[r²SCAN] K2Mn2O3 in P21/c: volume of the conventional unit cell (Z = 2) = 218.0 Å³
[GGA-PBEsol] Na2H4ScO4Cl in P4/nmm: volume of the conventional unit cell (24 atoms) = 309.0 Å³
[HSE] strontium silver selenide (SrAg2Se2) in P-3m1: volume of the conventional unit cell (5 atoms) = 125.1 Å³
[r²SCAN+rVV10] UNbO4(OH)2 in P2_1/c: volume of the conventional unit cell (Z = 2) = 232.0 Å³
[GGA-PBEsol] CMo2 in P-3m1: volume of the conventional unit cell = 36.79 Å³, number of atoms in the cell = 3
[r²SCAN] stannite Cu2ZnGeS4: volume of the conventional unit cell = 296.3 Å³, number of formula units Z = 2, volume per atom = 18.52 Å³
[r²SCAN+SOC] barium ruthenium cobalt arsenide (BaRuCoAs2) in I-4m2: volume of the conventional unit cell (Z = 2) = 205.0 Å³
[r²SCAN] HfTiMo2 intermetallic in Fm-3m: volume of the conventional unit cell = 270.0 Å³, number of formula units Z = 4, volume per atom = 16.87 Å³